Crystal & Space group & System & Method & Mean outward displacement of first-shell atoms from the defect site [Å] & Greatest distance moved by any host atom [Å] \\
\hline
intermetallic ZrPt6Al & No. 123 & neutral Pt antisite on the Zr site (Pt(Zr)), calculated in a cell of 32 atoms & r2SCAN meta-GGA & 0.004 & 0.005 \\
In8P3As5 & No. 156 & neutral vacant As site (Va(As)) (site 4 of 5), calculated in a cell of 48 atoms & r2SCAN meta-GGA & -0.357 & 0.433 \\